BaPd2P2 [P4/mmm] / r²SCAN / centroid of the Ba-projected phonon DOS 79 cm-1 / centroid of the Pd-projected phonon DOS 108 cm-1 / centroid of the P-projected phonon DOS 247 cm-1
Nb6Sn6Tb [No. 191] / r²SCAN / shear modulus G 81.6 GPa / modulus of elasticity in tension 201 GPa / Poisson's ratio 0.23 / crystal density 8.53 g/cm³ / bulk modulus 125 GPa / universal anisotropic index 0.03
AgCd2CuF8 [No. 2] / r2SCAN shifted to the HSE06 gap / direct-transition absorption onset at α = 1 × 10⁴ cm⁻¹ 3.36 eV / calculated absorption onset energy minus bandgap 0.33 eV / optical absorption coefficient for vertical transitions at a wavelength of 589 nm 0.00 per μm / ideal solar conversion efficiency of a 0.5 micron thick PV cell without phonon-assisted absorption 1.5 %
elpasolite Cs2F6InNa / r²SCAN / density-of-states mass of conduction electrons 0.57 m₀ / electron effective density of states (Nc) at 300 K 1.1e+19 cm⁻³ / gap to the next-higher conduction band 2.76 eV / hole effective mass 8.9 m₀ / density of states effective mass of holes 35 m₀ / effective density of states in the valence band at 300 K 5.3e+21 cm⁻³
zinc blende InN, +2.25% shear strain between [110] and [001] / HSE / calculated minimum direct band gap 0.488 eV / E(ε) − E(0) 2.509 meV/atom / τ 2.222 GPa [experimental value: unstrained InN (zincblende, F-43m): band gap = 0.61 eV (direct)]
BiCa2O6Pt [No. 14] / r²SCAN / magnetic moment on the bismuth atom 0.08 Bohr magnetons / magnetic moment on the platinum atom 0.14 Bohr magnetons
ZnGeO3 [Amm2], +1.6% uniaxial strain along [010] / r2SCANh / calculated bandgap 3.01 eV
MoN3Y [No. 63] / r²SCAN / formation energy per atom -1.10 eV/atom
CoP4PtW2 [No. 164] / SevenNet-0 (machine-learned potential) (remark: doubtful: it relaxed to a cell whose proportions differ from the given one's by over 8%) / arithmetic mean of the Voigt and Reuss shear moduli 27.30 GPa / Hill Young's modulus E_H 77.91 GPa / elastic stiffness coefficient c11 183.7 GPa / elastic stiffness coefficient c12 164.8 GPa / elastic stiffness coefficient c13 159.1 GPa / elastic stiffness coefficient c33 319.3 GPa
Ca2LaZn2In2 [R-3m] / r²SCAN / zz component of the Ca electric-field-gradient tensor in its principal axis system 1.11 ×10²¹ V/m² / EFG asymmetry parameter η at the Ca site 0.00 / magnitude of e²qQ/h at the Ca site 1.10 MHz / highest nuclear quadrupole resonance frequency of calcium 0.235 MHz / zz component of the La electric-field-gradient tensor in its principal axis system 1.25 ×10²¹ V/m² / EFG asymmetry parameter η at the La site 0.00
BPt3Zn [No. 12] / r²SCAN / imaginary part of the interband dielectric function at 3 eV 13 / imaginary part of the interband dielectric function at 5 eV 7.1
I2PtTe [No. 11] / r2SCAN+rVV10 / shortest Pt–Te distance 2.60 Å / shortest Pt–I distance 2.76 Å / shortest Te–I distance 3.17 Å
Y2Si2O7 [Pnma], electrons / r2SCAN + SOC / thermopower S with 1e+18 carriers/cm³ at 600 K -490 uV/K / thermopower S with 1e+19 carriers/cm³ at 600 K -295 uV/K / thermopower S with 1e+20 carriers/cm³ at 600 K -122 uV/K
LaNiSb [P63/mmc] / r²SCAN / formation energy per atom -0.97 eV/atom
Bi2Hf3Pt4Sb2 [No. 121], holes / HSE06 + SOC / thermopower S with 1e+18 carriers/cm³ at 600 K 616 uV/K / thermopower S with 1e+19 carriers/cm³ at 600 K 423 uV/K / thermopower S with 1e+20 carriers/cm³ at 600 K 233 uV/K / thermopower S with 1e+21 carriers/cm³ at 600 K 83 uV/K
Ag2NaRb3Sb2 [No. 6] / HSE / calculated bandgap 1.49 eV
NiPt [No. 166] / r²SCAN / optical reflectivity R at 450 nm 67 % / optical reflectivity R at 550 nm 71 % / optical reflectivity R at 633 nm 72 % / optical reflectivity R at 650 nm 73 %
PtY4Zn [No. 216] / r²SCAN (remark: metallic, and in good metals electrons carry most of the heat) / B/G ratio 2.26 / longitudinal speed of sound 3.87 km/s / shear-wave speed c_s 2.04 km/s / average elastic wave velocity v_m 2.28 km/s / Debye characteristic temperature 230 K / κ_min 0.51 W/mK
MgSSeZn [No. 156], holes / HSE06 + SOC / thermopower S with 1e+18 carriers/cm³ at 300 K 501 uV/K / thermopower S with 1e+19 carriers/cm³ at 300 K 307 uV/K / thermopower S with 1e+20 carriers/cm³ at 300 K 144 uV/K / thermopower S with 1e+21 carriers/cm³ at 300 K 57 uV/K
B2Fe2Ta [No. 139] / r²SCAN / zz component of the Ta electric-field-gradient tensor in its principal axis system -11.2 ×10²¹ V/m² / EFG asymmetry parameter η at the Ta site 0.00 / magnitude of e²qQ/h at the Ta site 860 MHz / highest nuclear quadrupole resonance frequency of tantalum 184 MHz / zz component of the Fe electric-field-gradient tensor in its principal axis system 0.84 ×10²¹ V/m² / EFG asymmetry parameter η at the Fe site 0.00
ordered Mg0.25Cd0.75Se [No. 215] / HSE / calculated smallest valence-to-conduction band separation at the same k-point 2.04 eV
BiCsN [No. 12], +2% biaxial strain in the (010) plane, other dimensions held / AM05 / mean density of states in a window of roughly ±0.2 eV centred on E_F 0.634 states/eV per atom
Ca2MnP3Pt7 [No. 119] / r²SCAN / zz component of the Ca electric-field-gradient tensor in its principal axis system 0.39 ×10²¹ V/m² / EFG asymmetry parameter η at the Ca site 0.67 / magnitude of e²qQ/h at the Ca site 0.383 MHz / highest nuclear quadrupole resonance frequency of calcium 0.078 MHz / zz component of the Mn electric-field-gradient tensor in its principal axis system 0.25 ×10²¹ V/m² / EFG asymmetry parameter η at the Mn site 0.00
NaPSr [No. 129] / r²SCAN / harmonic mean of the directional hole effective masses 0.337 m₀
CaMgSn [P4/nmm], at 300 K / r²SCAN / third- to second-order force ratio F_3/F_2 in percent at classical thermal displacements 18 / Γ_4ph as a percentage of Γ_total for heat-carrying phonons 7 / wave-like tunneling share of κ_L in percent 2
C4H5N3O5 [No. 2], at 3 GPa / HSE06+D3(BJ) (remark: doubtful) / harmonic mean of the directional hole effective masses 2.634 m₀
La2NiGa [P21/m] / r²SCAN / Fermi-level DOS projected onto La 5d orbitals (per eV per La atom) 0.94 / Fermi-level DOS projected onto La 4f orbitals (per eV per La atom) 0.096 / Fermi-level DOS projected onto Ni 3d orbitals (per eV per Ni atom) 0.45 / Fermi-level DOS projected onto Ga 4s orbitals (per eV per Ga atom) 0.032 / Fermi-level DOS projected onto Ga 4p orbitals (per eV per Ga atom) 0.51
MgZn5S4Se2 [P3m1], -2% biaxial strain in the (0001) plane / GGA-PBEsol / calculated minimum direct band gap 1.550 eV
LaNi6As4 [P-6m2] / r²SCAN / Fermi-level DOS projected onto La 5d orbitals (per eV per La atom) 0.28 / Fermi-level DOS projected onto La 4f orbitals (per eV per La atom) 0.082 / Fermi-level DOS projected onto Ni 3d orbitals (per eV per Ni atom) 0.51 / Fermi-level DOS projected onto As 4s orbitals (per eV per As atom) 0.053 / Fermi-level DOS projected onto As 4p orbitals (per eV per As atom) 0.29
Ga7La2Mg [No. 115], (112) surface plane, 2 Ga termination above La2MgGa3 / r²SCAN / vacuum work function 3.98 eV
Na2OsF6 [P-31m] / r²SCAN / abs(m_spin) on Os (SOC) 0.95 Bohr magnetons
Nb2SbTi3 [No. 21] / r²SCAN / calculated bandgap 0.00 eV